Formula, Symmetry, System, Method, Remark, Result
rhombohedral Ca3SiO5, R3m, -, DFT (r2SCAN), signs depend on the cell's orientation, piezoelectric strain coefficient (d15) 3.2 pC/N; piezoelectric strain coefficient (d22) 1.2 pC/N; piezoelectric strain coefficient (d31) 2.3 pC/N; piezoelectric strain coefficient (d33) -5.6 pC/N
Co3Ni2Pd, C2/m, -, DFT (r2SCAN), -, plasma frequency 5.65 eV; rms Fermi velocity 4.18 ×10⁵ m/s; resistivity times mean free path 9.51 ×10⁻¹⁶ Ω m²; lowest plasma frequency 5.45 eV; highest plasma frequency 5.90 eV; resistivity times mean free path along best axis 8.59 ×10⁻¹⁶ Ω m²
BaMnSb2O8, C2/m, on the lattice of BaMnAs2O8, PBEsol+DMFT, -, largest lasting moment of a d shell in the paramagnet 2.914 μB; largest instantaneous moment of a d shell 3.116 μB
Na5H4F, R-3m, -, DFT-PBEsol, -, energy of formation -0.7 eV/atom
PdGeS3, C2/m, substitutional As on the S site, "the study of a defect (r²SCAN+rVV10, against HSE06's band edges)", -, "defect's formation energy in mid-gap, under the growth that favours it 1.40 eV"
LaScPt2Ga2, P-3m1, -, DFT (r2SCAN), -, elastic constant (C11) 207 GPa; elastic constant (C12) 115 GPa; elastic constant (C13) 68.5 GPa; elastic constant (C33) 132 GPa; elastic constant (C44) 18.6 GPa; elastic constant (C14) 5.4 GPa
Ge2SnS4, C2/m, -, hybrid DFT (HSE06), doubtful: it relaxed to a cell whose proportions differ from the given one's by over 8%, energy of formation -0.2 eV/atom
SrLaBiS, R3m, -, TM, -, energy of formation -1.6 eV/atom